PBEsol run on Nb3W in Fm-3m (remark: doubtful) finished: mixing enthalpy (reference states: Nb and W, both in space group Im-3m) = -31.91 meV atom⁻¹